Within HSE12s+SOC, trigonal HfPt2Se5Te (space group P3m1) (+0.75% (0001) biaxial strain) is found to have a DOS within ~0.2 eV of E_F of 0.069 states/eV per atom.